First-principles data

monoclinic Co2(TeO3)Cl2 [P21/m] by r2SCAN+U+rVV10 -> vibrational entropy S_vib at T = 50 K 19.2 J/(mol K), vibrational entropy S_vib at T = 100 K 63.2 J/(mol K), vibrational entropy S_vib at T = 200 K 145.6 J/(mol K), vibrational entropy S_vib at T = 298 K 208.0 J/(mol K), vibrational entropy S_vib at T = 600 K 333.6 J/(mol K), vibrational entropy S_vib at T = 1000 K 432.0 J/(mol K)
β-TiCu3 by PBEsol+DMFT -> Sommerfeld coefficient 7.872 mJ/(mol K²)
orthorhombic ordered Sn0.5Si0.5O2 [C2221] by GGA-PBEsol -> relative permittivity εr (electronic contribution, averaged over directions) 2.819, directionally averaged linear coefficient of thermal expansion (CTE) at 300 K 22.32 10⁻⁶/K, heat-capacity-weighted average of the mode Grüneisen parameters at 300 K 0.367, constant-pressure heat capacity at 300 K 51.84 J/(mol K), 298.15 K entropy 61.77 J/(mol K), isotropically averaged refractive index n(λ → ∞) 1.679
MnCu4Au [Cmmm] by r²SCAN -> E_hull 48 meV atom⁻¹, crystal binding energy relative to isolated atoms 3.77 eV/atom, DOS at EF 0.34 per eV per atom, unrenormalized Sommerfeld coefficient γ0 4.86 mJ/(mol K²), crystallographic density Dx 10.69 g cm⁻³, ΔEf with SOC -0.078 eV/atom
rhombohedral Mg3MoO6 [R3] by r²SCAN -> Cv (T = 50 K) 13 J/(mol K), Cv (T = 100 K) 57 J/(mol K), Cv (T = 200 K) 139 J/(mol K), Cv (T = 298 K) 183 J/(mol K), Cv (T = 600 K) 229 J/(mol K), Cv (T = 1000 K) 242 J/(mol K)
hexagonal TiBiS2 [P-6m2], sheared by +3.6% between the [11-20] and [0001] axes by PBEsol+DMFT -> Sommerfeld coefficient 12.712 mJ/(mol K²)
Fe2ZnSi [P4/mmm] by PBEsol+DMFT -> Sommerfeld coefficient 27.228 mJ/(mol K²)
monoclinic Zr4Fe2Ga5 [P2/m] by r²SCAN -> E_hull 175 meV atom⁻¹, crystal binding energy relative to isolated atoms 4.61 eV/atom, DOS at EF 0.47 per eV per atom, unrenormalized Sommerfeld coefficient γ0 12.2 mJ/(mol K²), crystallographic density Dx 7.08 g cm⁻³